Crystal, Space group, Case, Method, Remark, Result, measured
YF3, P63/m, Ti on Y's site, r2SCAN with HSE06 band edges, further charges may be stable, (1+/0) donor level above the valence band 4.83 eV; (1+/0) donor level below the conduction band 5.61 eV; (0/1-) acceptor level above the valence band 7.09 eV; (0/1-) acceptor level below the conduction band 3.34 eV, -
monoclinic calcium pyrovanadate, C2/m, H interstitial, DD-RSH-CAM, -, (1+/0) donor level above the valence band 3.36 eV; (1+/0) donor level below the conduction band 3.37 eV, -
rhombohedral PZT 50/50, R3m, substitutional Al on the Ti site, HSE06, further charges may be stable, (3+/1-) transition level above the valence band 0.40 eV; (3+/1-) transition level below the conduction band 3.50 eV, -
tetragonal cadmium diphosphide, -, "substitutional Ge on the P site, 8b (0.19, 0.71, 0.43)", DD-RSH-CAM, -, (1+/0) donor level above the valence band 0.32 eV; (1+/0) donor level below the conduction band 1.88 eV; (0/1-) acceptor level above the valence band 0.85 eV; (0/1-) acceptor level below the conduction band 1.34 eV, -
rhombohedral Ca4NiO6, R-3c, "substitutional Nd on the Ca site, reduced coordinates (0.37, 0, 0.25), position 18e", HSE06, further charges may be stable; 4f levels left out, (1+/0) donor level above the valence band 1.62 eV; (1+/0) donor level below the conduction band 1.42 eV, -
monoclinic tin selenohypodiphosphate, P21/c, "substitutional Sb on the Se site, reduced coordinates (0.29, 0.7, 0.96), position 4e", r2SCAN+rVV10 with HSE06 band edges, further charges may be stable, (3+/1-) transition level above the valence band 0.56 eV; (3+/1-) transition level below the conduction band 1.15 eV, -
alpha-aluminium arsenate, -, "O monovacancy, direct coordinates 0.11 0.7 0.28, Wyckoff symbol 6c", DD-RSH-CAM, further charges may be stable, (2+/0) transition level above the valence band 4.17 eV; (2+/0) transition level below the conduction band 5.11 eV, -
tetragonal aluminum nitride, P42/mnm, substitutional Si on the Al site, r2SCAN with HSE06 band edges, -, (1+/0) donor level above the valence band 5.12 eV; (1+/0) donor level below the conduction band 0.08 eV, "AlN (P63mc): defect level below the conduction band = 0.32 eV (for Si, donor, activation energy, Hall effect), defect level below the conduction band = 60 meV (for Si, donor)"
Sm(IO3)3, P21/c, Mg on Sm's site, DD-RSH-CAM, 4f levels left out, (3+/1+) transition level above the valence band 1.72 eV; (3+/1+) transition level below the conduction band 4.74 eV; (1+/1-) transition level above the valence band 2.01 eV; (1+/1-) transition level below the conduction band 4.45 eV, -
triclinic ordered Hf0.75Zr0.25O2, P1, substitutional Nd on the Zr site, r2SCAN with HSE06 band edges, 4f levels left out, (0/1-) acceptor level above the valence band 0.86 eV; (0/1-) acceptor level below the conduction band 4.92 eV, -
Sr2BN2F, Pnma, Be on B's site, HSE06, -, (0/1-) acceptor level above the valence band 0.95 eV; (0/1-) acceptor level below the conduction band 2.79 eV, -
β-germanium(IV) nitride, P63/m, "substitutional O on the N site, crystallographic site 2c: x/a = 1/3, y/b = 2/3, z/c = 0.25", r2SCAN with HSE06 band edges, -, (1+/1-) transition level above the valence band 2.94 eV; (1+/1-) transition level below the conduction band 0.76 eV, -